Crystal; Space group; System; Method; Remark; Result
orthorhombic Pd₂In (001); Pnma, #62; 4.1 Å film; r2SCAN+rVV10; -; electronic DOS in a window of about ±0.2 eV centered on the Fermi energy 0.510 states/eV per atom
orthorhombic Hg₇Cu; Fmmm, #69; -; r2SCAN; -; electronic DOS in a window of about ±0.2 eV centered on the Fermi energy 0.338 states/eV per atom
rhombohedral Ti₂AgAl₃; R3̄m, #166; -; HSE06; -; "electronic DOS in a window of about ±0.2 eV centered on the Fermi energy 0.283 states/eV per atom; spin polarization P close to the Fermi level -50.64 %; Hill shear modulus 79.07 GPa; E_VRH 194.1 GPa; C11 220.9 GPa; C12 66.29 GPa"
MnNiSi; P63/mmc; at 6 GPa; SOGGA11; -; "electronic DOS in a window of about ±0.2 eV centered on the Fermi energy 0.646 states/eV per atom; spin polarization P close to the Fermi level -5.75 %; maximum site-projected spin moment 2.303 μB"
monoclinic CuFe₂Se₄; C2/m, #12; -; PBEsol; -; "electronic DOS in a window of about ±0.2 eV centered on the Fermi energy 0.612 states/eV per atom; spin polarization P close to the Fermi level 23.80 %; maximum site-projected spin moment 0.831 μB"
HfTaAlC; P-6m2; -; PBEsol; -; "electronic DOS in a window of about ±0.2 eV centered on the Fermi energy 0.329 states/eV per atom; Hill shear modulus 120.2 GPa; E_VRH 293.9 GPa; C11 336.6 GPa; C12 95.12 GPa; C13 108.3 GPa"
ZrFe2In; P4/mmm; -; LDA (VWN); -; "electronic DOS in a window of about ±0.2 eV centered on the Fermi energy 1.145 states/eV per atom; average Fermi velocity 1.693 10⁵ m/s; spin polarization P close to the Fermi level -75.36 %; maximum site-projected spin moment 0.579 μB"
orthorhombic W₂IrNi; Pmm2, #25; -; PBEsol; -; "electronic DOS in a window of about ±0.2 eV centered on the Fermi energy 0.643 states/eV per atom; average Fermi velocity 4.302 10⁵ m/s; Hill shear modulus 151.2 GPa; E_VRH 392.7 GPa; Drude ħω_p (rms average over x, y and z) 5.304 eV; ρ_0λ averaged over transport directions 8.964 10⁻¹⁶ Ω m²"
Mg2In7; P-31m; (0001) surface, 14.6 Å film; HSE06; doubtful: the k-mesh, or the interpolation on it, may be too coarse; electronic DOS in a window of about ±0.2 eV centered on the Fermi energy 0.369 states/eV per atom
monoclinic PtTaS₂Se₂; C2/m, #12; -; TM; -; electronic DOS in a window of about ±0.2 eV centered on the Fermi energy 0.582 states/eV per atom
hexagonal BaTiBi₃ (101̄0); P6₃/mmc, #194; 13.0 Å film; BEEF-vdW; -; electronic DOS in a window of about ±0.2 eV centered on the Fermi energy 0.625 states/eV per atom
orthorhombic Mo₃Cu; Cmmm, #65; on the lattice of V3Cu; LDA; -; "electronic DOS in a window of about ±0.2 eV centered on the Fermi energy 0.525 states/eV per atom; average Fermi velocity 7.476 10⁵ m/s"